Computed values

formula, space group, theory, result
Ca3P14, P21/c, r²SCAN, C44 5.6 GPa; C55 18.8 GPa; C66 12.2 GPa; C15 -7.0 GPa; C25 5.2 GPa; C35 3.0 GPa
orthorhombic Gd5Y3O12, #24, r²SCAN, C44 68.8 GPa; C55 68.7 GPa; C66 69.2 GPa
tetragonal Mn2CoGe, #123, r²SCAN, C11 238 GPa; C12 42.4 GPa; C13 118 GPa; C33 158 GPa; C44 115 GPa; C66 44.2 GPa
orthorhombic MgAu2(SO4)4, #43, r²SCAN, C11 142 GPa; C12 22.1 GPa; C13 40.5 GPa; C22 47.4 GPa; C23 25.3 GPa; C33 80.6 GPa